Computed values

Task: estimate the DFT-r2SCAN result for Ba₂SrMg (P4/mmm, No. 123).
Answer: total spin moment per formula unit 0.4 μB

Q: What does DFT-PBEsol give for MnCoNi₂ (R3m, No. 160) (remark: another spin order may be lower)?
A: The magnetic moment is 6.17 μB/formula unit.

Q: What does r²SCAN+U+rVV10 give for NaLiVBr₆ (C2, No. 5)?
A: The net magnetic moment is 1.00 μB per formula unit.

Q: What does r²SCAN+rVV10 give for Sc₅Se₂ (C2/c, No. 15)?
A: The total magnetic moment is 0.00 μB/formula unit.